{"compound": "Ge3TeSe2", "space_group": "P3m1", "method": "r2SCAN+rVV10", "mass density [g/cm³]": 5.74, "E_hull (compound itself excluded from the hull) [meV/atom]": 55, "cohesive energy per atom [eV atom⁻¹]": 3.48}
{"compound": "VZnGa2", "space_group": "No. 119", "system": "(100) surface plane, 3.6 Å thick film", "method": "HSE06", "calculated band gap [eV]": 0.00}